First-principles data

We ran r2SCAN+rVV10 on GdAs [Fm-3m] and found that its E above hull is 0.0 meV atom⁻¹, its crystal binding energy relative to isolated atoms is 5.44 eV/atom, its electronic density of states at the Fermi level N(E_F) is 0.08 per eV per atom, its unenhanced Sommerfeld coefficient γ is 0.38 mJ/(mol K²) and its volumetric mass density is 7.66 g cm⁻³.
We ran PBEsol+DMFT on Mo2Mn [I4/mmm, tetragonal] (remark: not the ground state) and found that its coefficient of the T-linear term in the electronic heat capacity is 37.26 mJ/(mol K²).